DFT results

| Formula | Symmetry | System | Theory | Remark | Result |
|---|---|---|---|---|---|
| SmN | Fm-3m | electrons | r2SCAN with spin–orbit coupling | The undoped crystal's own electrons and holes change the coefficient by 10 μV/K or more up to 10¹⁸ per cm³ at 300 K, up to 10¹⁹ at 600 K and up to 10²⁰ at 900 K, and the second set's often at heavier doping and lower temperature too. Those values hang on the gap, and on giving electrons and holes the same relaxation time. r2SCAN usually makes a gap too narrow. In the DFT code and without spin-orbit coupling, HSE06 gives these bands a gap of 0.65 eV | Seebeck coefficient at 300 K (doping 1e+18 per cm³) -298 μV/K; Seebeck coefficient at 300 K (doping 1e+19 per cm³) -187 μV/K; Seebeck coefficient at 300 K (doping 1e+20 per cm³) -63 μV/K |
| monoclinic MnP₃O₉ | Cc, No. 9 | - | r2SCAN+U | - | formation energy -2.3 eV per atom |
| Pt5Au3 | R-3m | - | BEEF-vdW | - | calculated band gap 0.0 eV |
| (010)-oriented wurtz-stannite Ag₂CdSiS₄ surface | - | Ag₂S₂ termination above SiS, from the bulk band edges | HSE | - | surface ionization energy 6.1 eV |
| tetragonal intermetallic Sc₂Co₂Cu | P4/mbm, No. 127 | - | r²SCAN | - | Curie temperature 423 K; mean field temperature 624 K; Curie Weiss temperature 624 K; magnon bandwidth 788 meV |
| BaCr(PO4)2 | C2/m | (100) surface, ending in O over O, from the bulk band edges | HSE | - | surface electron affinity 6.4 eV |
| ThTeSe | P-62m | - | HSE | - | calculated least direct gap 0.28 eV; calculated band gap with spin-orbit coupling 0.00 eV |
| Sc2RhIn | P4/mmm | - | r²SCAN | - | reflectance (450 nm) 43 %; reflectance (550 nm) 47 %; reflectance (633 nm) 50 %; reflectance (650 nm) 51 % |
| tetragonal barium zinc aluminum silicide BaZn₂AlSi | I4mm, No. 107 | - | r²SCAN | - | interband ε2 (0.5 eV) 28; interband ε2 (0.75 eV) 31; interband ε2 (1 eV) 19; interband ε2 (1.25 eV) 15; interband ε2 (1.5 eV) 18; interband ε2 (2 eV) 19 |
| monoclinic barium gold gallium nitride Ba₆AuGa₂N | P2₁/c, No. 14 | - | r²SCAN | - | mean Bader basin volume (Ba) 33.9 Å³; mean Bader basin volume (Au) 41.5 Å³; mean Bader basin volume (Ga) 57.8 Å³; mean Bader basin volume (N) 20.6 Å³ |
| ZrAu2Ga | Fm-3m | - | PET-OMat-S (machine-learned potential) | - | formation energy -0.5 eV per atom |
| Zr3N4 | Fd-3m | - | HSE06 with spin–orbit coupling | - | undoped conductivity over relaxation time (900 K) 0.00082 ×10¹⁸ per Ω m s |
| monoclinic HgZn₃TeSe₃ | Pm, No. 6 | - | HSE | - | lowest optical phonon at the zone centre (negative if imaginary) 32.37 cm⁻¹ |
| hexagonal chromium nitride CrN | P6̄m2, No. 187 | double counting: fixed, bands: pbesol, kelvin: 600 | PBEsol+DMFT at 600 K with a fixed double counting, paramagnetic | - | paramagnet's gap by DMFT 0.0 eV; mass enhancement by DMFT 1.38; electronic heat capacity coefficient γ by DMFT, per formula unit 6.4 mJ/(mol K²); paramagnet's largest lasting local moment along one axis by DMFT 0.34 μB; largest instantaneous local moment along one axis by DMFT 1.95 μB |
| orthorhombic intermetallic CuAu₃Zn₂ | Cmmm, No. 65 | - | r²SCAN | - | states at Fermi level with spin-orbit coupling 0.26 per eV per atom |
| monoclinic mercury beryllium telluride HgBeTe₂ | Cm, No. 8 | - | r2SCAN+rVV10 shifted to the HSE06 gap | - | calculated onset above band gap 0.21 eV; onset of direct absorption at 10 per μm 2.36 eV; direct absorption at 589 nm 5.3 per μm; efficiency of an ideal solar cell 0.5 μm thick by direct absorption 26.0 % |
| tetragonal intermetallic Fe₂Co | I4/mmm, No. 139 | pressurized to 16 GPa | GGA-PBEsol | - | lowest optical phonon at the zone centre (negative if imaginary) 274.0 cm⁻¹ |
| cubic intermetallic V₆FeCo | Pm3̄, No. 200 | - | r²SCAN | - | largest spin moment within a sphere 1.53 μB |
| triclinic Fe₉(OH)₂₇·5H₂O | P1, No. 1 | - | r2SCAN+U+rVV10 | the magnetic order is undecided | largest atomic moment 4.05 μB; magnetisation 0.09 T; lead of parallel spins over the best other order -112 meV per magnetic atom |
| K6PbSe4 | P63mc | (10-10) surface | r²SCAN | - | surface energy 0.2 J/m² |
| rhombohedral strontium magnesium gold germanide SrMg₂Au₂Ge₂ | R3̄m, No. 166 | - | r²SCAN | - | resistivity times mean free path along worst axis 33.6 ×10⁻¹⁶ Ω m² |
| (010)-oriented monoclinic yttrium cobalt manganese oxide Y₂CoMnO₆ surface | P2₁/c, No. 14 | 8.3 Å slab | HSE12s | - | net magnetic moment 0.6 μB per atom |
| mohite (Cu₂SnS₃) | - | Al_Sn defect, at the allowed chemical potentials that minimize its formation energy | r2SCAN with HSE06 band edges | further charges may be stable | formation energy with Fermi level in mid gap 0.36 eV |
| Ti2Nb2MoNi | P4mm | +3% biaxial strain in the (110) plane, other dimensions held | HISS | - | density of states within about 0.2 eV of the Fermi level 0.749 states/eV per atom |